Within r2SCAN+rVV10, K₃NbS₄(001) (No. 62) (terminated by S over 2 K, from the bulk band edges) is found to have a surface electron affinity of 2.10 eV.

Gd₃GaO₆(010) (No. 36) (terminated by 2 O over O and 3 Gd, from the bulk band edges) was studied in HSE06, where its surface electron affinity equals 1.50 eV.

Within HSE06, CoGa₂Se₄(001) (No. 82) (terminated by half a layer of Ga over 2 Se, from the bulk band edges) is found to have a surface electron affinity of 3.69 eV.

Within HSE06, MnNb₃O₆(111̄) (No. 12) (terminated by 2 O over O, from the bulk band edges) is found to have a surface electron affinity of 3.36 eV.